r2SCAN+rVV10 with HSE06 band edges predicts that the TiN(100) (Fm-3m)/Ca4As2O(001) (I4/mmm) interface (remark: this method failed a lab check: a barrier's change between two metals on one substrate) has an electron barrier of 0.560 eV and a hole barrier of 1.30 eV.
r2SCAN+rVV10 with HSE06 band edges predicts that the 1L α-In2Se3 (tetrahedral In down)/Ir(110) interface (remark: the sheet didn't stay whole; this method failed a lab check: a barrier's change between two contacts, against spectra) has an electron barrier of 0.0461 eV and a hole barrier of 1.49 eV.
r2SCAN+rVV10 with HSE06 band edges gives the W(110) (Pm-3n)/BeSe(110) (F-43m) interface (remark: this method failed a lab check: a barrier's change between two metals on one substrate) an electron barrier of 1.60 eV and a hole barrier of 1.73 eV.
r2SCAN with hybrid band edges gives the Ge–a-Ga0.7Ti0.3O1.65 interface (remark: a learned potential made the glass; this method failed its lab check) an electron barrier of 1.002 eV and a hole barrier of 3.605 eV.
r2SCAN with HSE06 band edges gives Ti3Cu4 on InAlAs2(001) (remark: this method failed its lab check) an electron barrier of 0.39 eV and a hole barrier of 0.97 eV.
r2SCAN+rVV10 with HSE06 band edges predicts that W(110) on CaWO4(001) (scheelite structure) has an electron barrier of 1.35 eV.
r2SCAN+rVV10 with HSE06 band edges gives the Cu2GeTe3(010) (Imm2)/BaTe(100) (Fm-3m) interface (remark: this method failed a lab check: a barrier's change between two metals on one substrate) an electron barrier of 1.05 eV and a hole barrier of 0.991 eV.
r2SCAN+rVV10 with HSE06 band edges gives P63/mmc Mg(0001) on Pnma MgB4(001) (remark: this method failed a lab check: a barrier's change between two metals on one substrate) an electron barrier of 0.795 eV and a hole barrier of -0.121 eV.
r2SCAN with HSE06 band edges predicts that Al in contact with GaAs(110) (remark: this method failed a lab check: a barrier's change between two contacts on one III–V crystal; this method failed a lab check: a barrier's change between two nitrides or other such compounds on Si or Ge) has an electron barrier of 0.63 eV and a hole barrier of 0.60 eV. Experimentally, Al on GaAs has a Schottky barrier for electrons of 0.8 eV ((111) face, 300 K, n-type, CE surface, I-V) and a Schottky barrier for holes of 0.63 eV (300 K, vacuum cleaved, C-V).
r2SCAN with hybrid band edges predicts that the 4H-SiC–a-Al0.7Y0.3O1.5 interface (remark: a learned potential made the glass; this method failed a lab check: barrier for electrons) has an electron barrier of 0.907 eV.
r2SCAN+rVV10 with HSE06 band edges gives the Mg(0001) (P6_3/mmc)/SrIn2P2(0001) (P6_3/mmc) interface (remark: this method failed a lab check: a barrier's change between two metals on one substrate) an electron barrier of 0.724 eV and a hole barrier of 0.279 eV.
r2SCAN+rVV10 with HSE06 band edges predicts that P42/mnm RuO2(100) on F-43m GaN(110) (remark: this method failed a lab check: a barrier's change between two metals on one substrate) has an electron barrier of 1.79 eV and a hole barrier of 1.21 eV.
r2SCAN with HSE06 band edges predicts that NbN in contact with GaN(10-10) (remark: this method failed its lab check) has an electron barrier of 1.05 eV and a hole barrier of 2.10 eV.
r2SCAN+rVV10 with HSE06 band edges predicts that the W(100) (Im-3m)/SiO2(001) (I-42d) interface (remark: this method failed a lab check: a barrier's change between two metals on one substrate) has an electron barrier of 2.92 eV and a hole barrier of 4.91 eV. In experiments on W on SiO2 (amorphous), the Schottky barrier for electrons is 3.6 eV (film).
r2SCAN+rVV10 with HSE06 band edges predicts that Fm-3m Cu(100) on Pbca HfO2(010) (remark: this method failed a lab check: a barrier's change between two metals on one substrate) has an electron barrier of 1.81 eV and a hole barrier of 4.20 eV.
r2SCAN with hybrid band edges predicts that the 4H-SiC–a-Ga0.6Lu0.4O1.5 interface (remark: a learned potential made the glass; this method failed a lab check: barrier for electrons) has an electron barrier of -0.245 eV.
r2SCAN+rVV10 with HSE06 band edges predicts that the Ag3Sn(100) (Pmmn)/InN(10-10) (P6_3mc) interface (remark: this method failed a lab check: a barrier's change between two metals on one substrate) has an electron barrier of -0.53 eV and a hole barrier of 1.21 eV.
r2SCAN with HSE06 band edges predicts that NbIr in contact with BAs(001) (remark: this method failed its lab check) has an electron barrier of 1.23 eV and a hole barrier of 0.53 eV.
r2SCAN+rVV10 with HSE06 band edges predicts that the HfRu(110) (Pm-3m)/CaCN2(01-12) (R-3m) interface (remark: this method failed a lab check: a barrier's change between two metals on one substrate) has an electron barrier of 1.71 eV and a hole barrier of 3.15 eV.
r2SCAN+rVV10 with HSE06 band edges gives the Mo2N(101) (I4_1/amd)/CuInTe2(110) (I-42d) interface (remark: this method failed a lab check: a barrier's change between two metals on one substrate) an electron barrier of 0.62 eV and a hole barrier of 0.21 eV.
r2SCAN+rVV10 with HSE06 band edges gives the TiSi2(010) (Cmcm)/InAs(110) (F-43m) interface (remark: this method failed a lab check: a barrier's change between two metals on one substrate) an electron barrier of -0.353 eV and a hole barrier of 0.644 eV.
r2SCAN+rVV10 with HSE06 band edges gives the NdSb(100) (Fm-3m)/KCl(100) (Fm-3m) interface (remark: this method failed a lab check: a barrier's change between two metals on one substrate; 4f levels left out) an electron barrier of 1.48 eV and a hole barrier of 5.11 eV.
r2SCAN with HSE06 band edges gives Nb3Sn in contact with CdSe(10-10) (remark: this method failed its lab check) an electron barrier of -0.11 eV and a hole barrier of 1.53 eV.
r2SCAN with HSE06 band edges predicts that VZn3 in contact with F-terminated diamond(001) (remark: this method failed its lab check) has an electron barrier of 1.21 eV and a hole barrier of 4.09 eV.